DFT results

* Bi2AuY6 in P-62m: r2SCAN+rVV10 ρ 7.41 g/cm³
* Au2InBi in R-3m: DFT (r2SCAN) electronic DOS at the Fermi energy 0.43 per eV per atom
* Ba4Mo6O19 in I23: DFT (PBEsol) mean linear thermal expansion coefficient at 300 K (full QHA, PBEsol) 5.3 ppm/°C, fraction of the positive contribution to thermal expansion canceled by modes with negative Grüneisen parameters at 300 K (PBEsol) 4 %
* Li2CdUCl8 in P2/m: r2SCAN+U N_v at 300 K 6.6e+20 cm^-3, splitting between the top valence band and the next same-spin band 0.01 eV, splitting between the highest spin-up and highest spin-down valence states 0.87 eV
* InMnY4 in C2/m: DFT (r2SCAN) zz component of the Mn electric-field-gradient tensor in its principal axis system 0.92 ×10²¹ V/m², asymmetry parameter of the electric field gradient at Mn 0.21, magnitude of C_Q(Mn) 7.31 MHz, highest Mn NQR frequency 2.17 MHz, zz component of the In electric-field-gradient tensor in its principal axis system 2.85 ×10²¹ V/m², asymmetry parameter of the electric field gradient at In 0.73
* kesterite Cu2ZnSnSe4 in I-4, Cu vacancy, site 2a at 0 0 0: r2SCAN with HSE06 band edges E(0/1−) - E_VBM 0.03 eV, E_CBM - E(0/1−) 0.75 eV
* Al12Si in Im-3: DFT (r2SCAN) G-modulus 30.7 GPa, tensile modulus 81.6 GPa, ν 0.33, ρ 2.71 g/cm³, bulk modulus (K) 79.5 GPa, universal elastic anisotropy (A_U) 0.01
* CdZnGe2As4 in I-4, (100) surface: r2SCAN+rVV10 surface energy γ 0.79 J m⁻²
* Zn9Ni4Y11 in Cmmm: DFT (r2SCAN) bulk elastic modulus 68 GPa
* Cd8Sr4Ca3Ba in R3m: DFT (r2SCAN) (remark: doubtful) density of states N(E) averaged over approximately E_F ± 0.4 eV 0.770 states/eV per atom
* GaCuPtBa in R3m: DFT (r2SCAN) average Bader volume of Ba 29.3 Å^3, average Bader volume of Pt 27.2 Å^3, average Bader volume of Cu 18.1 Å^3, average Bader volume of Ga 18.7 Å^3
* MoCoRa2O6 in Fm-3m: r2SCAN+U zz component of the Ra electric-field-gradient tensor in its principal axis system 0.57 ×10²¹ V/m², asymmetry parameter of the electric field gradient at Ra 0.01, zz component of the Co electric-field-gradient tensor in its principal axis system 9.01 ×10²¹ V/m², asymmetry parameter of the electric field gradient at Co 0.00, magnitude of C_Q(Co) 91.5 MHz, highest Co NQR frequency 19.6 MHz
* Mn2LaBaS5 in P4/mmm, +1.5% (001) biaxial strain: HSE12s calculated energy gap 0.00 eV
* HgAlGaSe2 in C2/m: SevenNet-0 (machine-learned potential) (remark: doubtful: it relaxed to a cell whose proportions differ from the given one's by over 8%) V/N 31.4 A^3/atom
* Ga4PdRu2La in R-3m: DFT (r2SCAN) Pd 4d electron count per atom (filled states) 9.2, Pd 4d-band center vs. E_F (occupied states) -3.88 eV, Ga 4s electron count per atom (filled states) 1.1, Ga 4s-band center vs. E_F (occupied states) -6.78 eV, Ga 4p electron count per atom (filled states) 2.0, Ga 4p-band center vs. E_F (occupied states) -3.36 eV
* Ag7MgSr2 in P-4m2: DFT (r2SCAN) elastic modulus c11 57.2 GPa, elastic modulus c12 45.8 GPa, elastic modulus c13 52.7 GPa, elastic modulus c33 81.3 GPa, elastic modulus c44 18.0 GPa, elastic modulus c66 16.9 GPa
* ZnHg4S4Se in R3m: DFT (r2SCAN) formation energy from the elements -0.36 eV per atom
* BiSbTeO6 in P-31c: DFT (r2SCAN) formation energy relative to the convex hull 169 meV/atom, cohesive energy 3.88 eV per atom, ρ 7.09 g/cm³, spin-orbit-corrected formation energy per atom -1.122 eV per atom
* CeFe2Ge2 in I4/mmm: DFT (r2SCAN) Ge 4s electron count per atom (filled states) 1.3, Ge 4s-band center vs. E_F (occupied states) -9.05 eV, Ge 4p electron count per atom (filled states) 3.1, Ge 4p-band center vs. E_F (occupied states) -3.02 eV
* SrP15 in P-1, (1-13) surface plane, terminated by 3 P over a half layer of P, 2 P, P, 3 P, a half layer of P and Sr: r2SCAN+rVV10 WF 4.18 eV
* PbRbAs in P63mc: r2SCAN+rVV10 G-modulus 14.6 GPa, tensile modulus 36.8 GPa, ν 0.26, ρ 5.87 g/cm³, bulk modulus (K) 25.4 GPa, universal elastic anisotropy (A_U) 0.14
* AlGaN2 in R3m: hybrid DFT (HSE06) calculated direct band gap 3.88 eV, calculated energy gap including spin-orbit interaction 3.88 eV, ρ 4.76 g/cm³, E_compound − E_competing phases 24 meV/atom
* AlPtCa in Pnma: Ziman's formula (on r2SCAN's electron-phonon coupling, with PBEsol's spin-orbit correction) relative increase in electron-phonon resistivity with temperature at 300 K in r²SCAN (spin-orbit correction included, if any) 0.362 % per K
* CdLi2SiS4 in Pmn21: DFT (r2SCAN) bulk elastic modulus 44 GPa